Computed values

We ran SevenNet-l3i5 (machine-learned potential) on TiV2NbO8 (titanium vanadium niobium oxide) in Pmmm and found that its volume of the conventional unit cell (12 atoms) is 133.4 Å³ and its volume per atom is 11.12 Å³.
When Pb2Sn2CdTe5 in P3m1 is calculated with BLYP, the unit-cell volume is 384.3 Å³, the number of atoms in the cell is 10 and the volume per atom is 38.43 Å³.
When ScIrSb in P-62m is calculated with DFT (PBEsol), the unit cell volume (Z = 3) is 167.5 Å³.
When PoTeCl2 in C2/m is calculated with r2SCAN+D3(BJ), the volume of the unit cell is 472.3 Å³ and the number of formula units Z is 4.
When Cr2NiSe2S2 in C2/m is calculated with HSE06 hybrid DFT, the volume of the unit cell is 248.6 Å³ and the number of atoms in the cell is 14.
When V3IBr7 in Cm is calculated with r2SCAN+U+rVV10, the unit cell volume (Z = 2) is 618.0 Å³.
We ran r2SCAN+rVV10 on Lu2HfSnS6 (lutetium hafnium tin sulfide) in Pm and found that its unit-cell volume is 452.8 Å³ and its number of atoms in the cell is 20.
When NbSiC2 in Cm is calculated with DFT-LDA, the volume of the unit cell (Z = 10) is 445.0 Å³ and the volume per atom is 11.12 Å³.
When the Ca-Au-Cd compound CaAuCd3 in I4mm is calculated with DFT (PBEsol), the unit cell volume is 232.1 Å³ and the number of formula units Z is 2.
When Au2GeSSe2 in Imm2 is calculated with HSE06 hybrid DFT, the volume of the unit cell (Z = 2) is 289.7 Å³.
When Rb2Hf3O8 in P-1 is calculated with HSE06 hybrid DFT, the unit cell volume (Z = 2) is 429.3 Å³ and the volume per atom is 16.51 Å³.
When Co3Ni7 in C2/m is calculated with r2SCAN meta-GGA, the cell volume is 212.0 Å³ and the number of atoms in the cell is 20.